DFT results

r2SCAN gives Ag3CuSr2 in Fmmm, no. 69 a unit cell volume of 1227 Å³ and a number of formula units Z of 8. PBE gives zinc-blende CdSe in F-43m, no. 216 a conventional cell volume (Z = 4) of 238.0 Å³. PBEsol predicts that RhSrGe3 in I4mm, no. 107 has a unit cell volume of 197.3 Å³, a number of formula units Z of 2 and a volume per atom of 19.73 Å³. r2SCAN gives AlEuLaO4 in I4mm, no. 107 a unit-cell volume of 175.6 Å³ and a number of atoms in the cell of 14. AM05 gives Sc2InN3 in I-4m2, no. 119 a unit cell volume of 177.2 Å³ and a number of atoms in the cell of 12. HSE06 gives Mn6SiGeC2 in I-42m, no. 121 (remark: doubtful) a volume of the conventional unit cell of 281.1 Å³ and a number of atoms in the cell of 20. r2SCAN predicts that AuK4I2Cl in P-1, no. 2 has a cell volume (16 atoms) of 632.9 Å³. PBEsol gives AgAuO2 in Pmmm a unit-cell volume (Z = 1) of 59.12 Å³.